Calculated properties

Ta9VO25 [I-4], pair: Ta V
functional: a learned potential, in random cells that it relaxed and DFT didn't
MLIP ordering energy (MLIP-relaxed cells, no DFT relaxation): 38 meV/atom